Compound & Space group & Theory & Result \\
\hline
cubic double perovskite Ba$_{2}$YBiO$_{6}$ & - & CHGNet 0.3.0 (machine-learned potential) & unit cell volume (Z = 4) 664.1 Å³; volume per atom 16.60 Å³ \\
LiBaBi & P-6m2 & PBEsol & conventional cell volume (3 atoms) 97.82 Å³; volume per atom 32.61 Å³ \\
BaPdCuSi (barium palladium copper silicide) & R3m & PET-OMat-S (machine-learned potential) & unit cell volume (hexagonal axes) 272.8 Å³; number of formula units Z 3 \\
NaAcPH & P4/nmm & PBEsol & volume of the conventional unit cell (Z = 2) 160.5 Å³; volume per atom 20.06 Å³ \\
Mg$_{3}$Sb$_{2}$P$_{4}$ & P$\bar{4}$3m & PET-MAD-S 1.6 (machine-learned potential) & unit-cell volume (Z = 1) 225.2 Å³ \\
Ruddlesden-Popper Ba2SnO4 & I4/mmm & PET-OMAD-S (machine-learned potential) & volume of the conventional unit cell (14 atoms) 228.0 Å³; volume per atom 16.28 Å³ \\
ordered Hg$_{0.375}$Mg$_{0.625}$S$_{0.875}$Se$_{0.125}$ & P3m1 & HSE06 & unit cell volume 389.8 Å³; number of atoms in the cell 16 \\
InAl$_{3}$Se$_{4}$ (indium aluminum selenide) & P6$_{3}$mc & rVV10 & volume of the conventional unit cell 429.5 Å³; number of formula units Z 2 \\
Pt-Zn-Al compound PtZn$_{2}$Al & P6$_{3}$/mmc & PBEsol & unit-cell volume 122.5 Å³; number of formula units Z 2; volume per atom 15.31 Å³ \\
VMnFeGa & F-43m & PBEsol & volume of the conventional unit cell 183.7 Å³; number of atoms in the cell 16; volume per atom 11.48 Å³ \\
LaGaTe2 & Pmc21 & r2SCAN & unit cell volume (16 atoms) 509.3 Å³ \\
LiVSiO$_{4}$ & Cmcm & r2SCAN+U & conventional cell volume (28 atoms) 272.2 Å³; volume per atom 9.720 Å³ \\